At the r²SCAN level, LaMgSi (I4/mmm) shows a bulk modulus B of 58 GPa.

At the MACE-MPA-0 (machine-learned potential) level, YGeNO2 (I2_12_12_1) shows an enthalpy of formation of -1.89 eV/atom.

At the r2SCAN+rVV10 shifted to the HSE06 gap level, C30H32N2O2S2Si2 (P-1) shows a calculated onset energy in excess of the band gap Eg of 0.00 eV, an E_onset (direct absorption, α = 10/μm) of 2.45 eV and a direct absorption coefficient at 589 nm of 0.00 per μm.

According to LDA, In2Al2P3As (R3m) (remark: without LO-TO splitting) has a highest Γ-point phonon frequency of 441 cm-1.

According to PBEsol+DMFT, LaCoNb2O7Br (P4/mmm) ((001)-plane biaxial strain: -0.75%) has a calculated band-gap energy of 0.62 eV.

According to r²SCAN, Ca2FeIr3Ge4 (P-4m2) has a principal component of the electric field gradient at the calcium site of 1.07 ×10²¹ V/m², a quadrupole asymmetry parameter for calcium of 0.10, an absolute value of the nuclear quadrupole coupling constant of calcium of 1.06 MHz, a highest NQR transition frequency for Ca of 0.227 MHz and a principal component of the electric field gradient at the iron site of 3.33 ×10²¹ V/m².

According to r²SCAN, CaHf2Ir3 (P4/mmm) has a magnetization M of 0.01 μB/atom.

At the r²SCAN level, cubic perovskite BaMoO3 (Pm-3m) (+0.5% uniaxial strain along [001]) shows a density of states within about 0.2 eV of the Fermi energy of 0.383 states/eV per atom, a ΔE vs. the undeformed cell of 0.118 meV atom⁻¹ and a uniaxial stress σ (positive in tension) of 0.775 GPa.

According to r²SCAN, LuCuSn (P6_3/mmc) has an unscreened plasma frequency of 3.64 eV, a √⟨v_F²⟩ of 5.96 ×10⁵ m/s, a ρλ of 23.8 ×10⁻¹⁶ Ω m², a ħω_p,min of 2.55 eV, a max. plasma freq. of 4.07 eV and a ρλ product along the best axis of 20.3 ×10⁻¹⁶ Ω m².

According to HSE06, In incorporated on the Cd sublattice in Mg2CdZnTe4 (I-42m) (1 in every 4 substituted) has a calculated energy gap between occupied and unoccupied states of 0.000 eV.

At the r²SCAN level, CaBi2O6 (P321) shows a bulk modulus B of 109 GPa.

According to r²SCAN, Dy3CoAlS7 (P6_3) has a dysprosium 5d occupation number per atom of 1.8, a cobalt 3d occupation number per atom of 7.4, an occupied Co 3d band centre relative to the VBM of -2.50 eV, an aluminum 3p occupation number per atom of 1.6, a sulfur 3p occupation number per atom of 4.8 and an occupied S 3p band centre relative to the VBM of -2.68 eV.

According to r2SCAN+rVV10, Sn2(PO4)F (P2_1/c) has a volume per atom of 16.2 A^3/atom.

According to GAM, nickel gallium sulfide (C2/m) has a magnetization M of 0.00 μB/atom.

At the r²SCAN level, Na2TiSi4O11·2H2O (P21/c) shows a distance to the convex hull of 0.0 meV atom⁻¹, a cohesive energy of the solid of 5.47 eV/atom and a D_calc of 2.61 g/cm^3.

At the r²SCAN level, Ca2Pd2Cd (Immm) shows a C11 of 113 GPa, a C12 of 70.8 GPa, a C13 of 41.9 GPa, a C22 of 112 GPa, a C23 of 33.0 GPa and a C33 of 86.7 GPa.